| Formula | Symmetry | Functional | Result |
|---|---|---|---|
| Ba3MoN3 | P63/m | r2SCAN+rVV10 | V_zz at the Ba nucleus 6.38 ×10²¹ V/m²; asymmetry parameter η of the Ba EFG tensor 0.19; magnitude of C_Q(Ba) 36.4 MHz; highest pure quadrupole resonance frequency of barium 18.3 MHz; V_zz at the Mo nucleus 30.2 ×10²¹ V/m²; asymmetry parameter η of the Mo EFG tensor 0.00 |
| Zr4GeTe4 | C2/m | r2SCAN+rVV10 | V_zz at the Ge nucleus 2.02 ×10²¹ V/m²; asymmetry parameter η of the Ge EFG tensor 0.58; magnitude of C_Q(Ge) 9.56 MHz; highest pure quadrupole resonance frequency of germanium 1.55 MHz |